DFT results

Ir$_3$Si$_2$ in P$\bar{3}$m1, Si self-interstitial (Si$_{i}$) | r2SCAN (remark: sensitive to the k-mesh) | single-atom silicon binding energy in the host: -0.27 eV